Compound  Space group  Case  Theory  Remark  Result  experiment
F6 In1 Lu1  Fm-3m, #225  -  r2SCAN  -  calculated E_gap 5.74 eV  -
Cs3 I9 Mo2  R3m, #160  -  r²SCAN+rVV10  -  max. atomic moment 2.28 μB; μ_0M_s 0.12 T  -
Ir2 Mn1  P4/mmm, #123  -  r2SCAN  -  max. atomic moment 3.45 μB; μ_0M_s 0.00 T; unsigned degree of spin polarisation at EF 0.0 %; magnetic energy difference ΔE = E_other − EFM (lowest-energy other order) -360 meV per magnetic atom  -
Eu2 H6 Na1 Re1  Fm-3m, #225  -  r2SCAN  -  volume per atom 11.7 Å³/atom  -
MoS2, doped with 10^18.3 cm⁻³ Ta, grown at 480 °C with anion share 0  -  -  VASP (PBEsol with hybrid band edges)  -  log₁₀ of the hole density in cm⁻³ 17.16; acceptor ionization energy 0.190 eV; dopant supersaturation -0.542 eV  -
cristobalite-type boron arsenate  -  +1.5% biaxial strain in the (001) plane  r2SCAN  -  lattice parameter a 4.563 Å; length of lattice vector c 6.740 Å; ρ 3.544 g/cm3; average distance from each atom to its closest neighbor 1.509 Å; shortest center-to-vertex distance in the B coordination polyhedron 1.472 Å; longest B–neighbour distance in the first coordination sphere 1.472 Å  unstrained BAsO4 (H0_7, I-4): a = 4.468, c = 6.81 Å; unstrained BAsO4 (I-4): density 3.64 g/cm³
Au5 Ca1  F-43m, #216  -  PBEsol  -  density of states within about 0.2 eV of the Fermi energy 0.316 states/eV per atom  -
c-boron nitride  -  -  GW (G0W0 from PBE)  -  calculated E_gap 6.05 eV  band gap 6.4 eV (cubic)
Heusler AuAgZn₂  -  -  LDA  -  density of states within about 0.2 eV of the Fermi energy 0.229 states/eV per atom; average vF 14.47 10⁵ m/s; VRH shear modulus G 28.66 GPa; E_VRH 80.74 GPa; elastic stiffness c11 156.1 GPa; elastic stiffness c12 143.0 GPa  -
As1 F1 Pt1  P3m1, #156  isolated sheet, 2 layers  rev-vdW-DF2  doubtful  cleaving energy 0.81 J m⁻²  -
Hg1 Li2 Sn1 Te4  I-4, #82  -  HSE06  -  formation energy per atom -0.60 eV atom⁻¹  -
LiReO₄ (lithium perrhenate)  P-42₁m, #113  -  r2SCAN  -  average effective mass of the heavier carrier 3.99 m_0; heavier-to-lighter carrier mean effective mass ratio 1.74  -
L21 ScPd₂Ga  -  -  r²SCAN+rVV10  -  ρ 8.64 g/cm3; energy relative to competing phases -14 meV per atom; E_coh per atom 4.91 eV atom⁻¹; electronic DOS g(EF) 0.46 per eV per atom  -
Ac1 Na1 Po2  P-3m1, #164  -  HSE06  -  net spin moment 0.00 Bohr magnetons per atom  -
F6 Ir1 Tl3  P-3m1, #164  -  r2SCAN  -  net spin moment 0.00 Bohr magnetons per atom  -
Hg2 O4 U1  P2/m, #10  -  r²SCAN+rVV10  -  volume per atom 17.0 Å³/atom  -
Y4Hf3O12  P-1  -  PBE  -  ρ 7.07 g/cm3; energy relative to competing phases -29 meV per atom; E_coh per atom 7.42 eV atom⁻¹  -
Ba1 Cu1 Gd1 Te3  Cmcm, #63  -  r²SCAN+rVV10  -  ρ 6.57 g/cm3; energy relative to competing phases -39 meV per atom; E_coh per atom 4.49 eV atom⁻¹  -
RuOF3  P42/mnm  -  r²SCAN+rVV10  -  volume per atom 12.3 Å³/atom  -
Cs1 K1 Pt3 Se4  C2/c, #15  -  r²SCAN+rVV10  -  net spin moment 0.00 Bohr magnetons per atom  -
zinc-blende ZnS  F-43m  +3.6% shear strain between [001] and [110]  PBEsol  -  total (electronic + ionic) dielectric constant 9.0  unstrained ZnS (zincblende, F-43m): static permittivity 8.5
Ca2 Ga1 Tl1  Fm-3m, #225  -  PBE  -  volume per atom 27.3 Å³/atom  -
Na₂BeF₄ (sodium fluoroberyllate)  P2₁/c, #14  -  r2SCAN  -  total (electronic + ionic) dielectric constant 6.1  -
AlAs (aluminum arsenide)  -  slab cut parallel to the (001) plane, about 8 Å thick, with Sb for the outermost Al  optB88-vdW  -  density of states within about 0.2 eV of the Fermi energy 0.446 states/eV per atom  -
NbOCl2  Fddd  -  r²SCAN+rVV10  -  formation energy per atom -2.11 eV atom⁻¹  NbOCl2 (C2): formation enthalpy -774 kJ/mol (298 K)
C1 Mo1 W1  P3m1, #156  on the lattice of HfMoC  PET-OMat-S (machine-learned potential)  -  lowest zone-center optical phonon frequency (negative if imaginary) 131.5 1/cm  -
solid solution of 45 mol% InP in GaP, Mg-doped at a level of 10^17 cm⁻³, grown under hydrogen (10^−1 bar, 900 °C, anion share 0.5) and thermally annealed at 475 °C  -  -  VASP (PBEsol with hybrid band edges)  -  log₁₀ of the hole density in cm⁻³ 16.98; acceptor ionization energy 0.0365 eV; dopant supersaturation -0.580 eV  -
Ag₃AsS₄ (silver thioarsenate)  Pmn2₁, #31  -  r²SCAN+rVV10  -  net spin moment 0.00 Bohr magnetons per atom  -
Ni1 Pd1 Si4  R-3m, #166  -  r2SCAN  -  volume per atom 14.5 Å³/atom  -
Pt1 S1 Si1  Pmn2₁, #31  -  r2SCAN  -  formation energy per atom -0.79 eV atom⁻¹  -
HgCrO4  Cmcm  -  r²SCAN+rVV10  -  ρ 6.02 g/cm3; energy relative to competing phases 11 meV per atom; E_coh per atom 3.99 eV atom⁻¹  HgCrO4 (monoclinic): density 6.06 g/cm³ (298 K)
Br4 Fe2 O1  C2/m, #12  -  r²SCAN+U+rVV10  -  formation energy per atom -0.77 eV atom⁻¹  -